r2SCAN predicts that GaHf₃N₂ (#194) has a vibrational entropy (50 K) of 14.4 J/(mol K), a vibrational entropy (100 K) of 52.2 J/(mol K), a vibrational entropy (200 K) of 115.8 J/(mol K), a vibrational entropy (298 K) of 163.2 J/(mol K), a vibrational entropy (600 K) of 258.0 J/(mol K) and a vibrational entropy (1000 K) of 332.4 J/(mol K).

r2SCAN predicts that lithium superoxide (LiO₂) (#61) has a vibrational entropy (50 K) of 3.9 J/(mol K), a vibrational entropy (100 K) of 17.1 J/(mol K), a vibrational entropy (200 K) of 44.7 J/(mol K), a vibrational entropy (298 K) of 66.6 J/(mol K), a vibrational entropy (600 K) of 111.3 J/(mol K) and a vibrational entropy (1000 K) of 147.6 J/(mol K).

r2SCAN predicts that LaIn2 (Imma) has a vibrational entropy (50 K) of 25.2 J/(mol K), a vibrational entropy (100 K) of 62.7 J/(mol K), a vibrational entropy (200 K) of 110.1 J/(mol K), a vibrational entropy (298 K) of 139.2 J/(mol K), a vibrational entropy (600 K) of 190.8 J/(mol K) and a vibrational entropy (1000 K) of 228.9 J/(mol K).

r2SCAN gives KSb(PO₄)₂ (#148) a vibrational entropy (50 K) of 20 J/(mol K), a vibrational entropy (100 K) of 62 J/(mol K), a vibrational entropy (200 K) of 146 J/(mol K), a vibrational entropy (298 K) of 217 J/(mol K), a vibrational entropy (600 K) of 378 J/(mol K) and a vibrational entropy (1000 K) of 517 J/(mol K).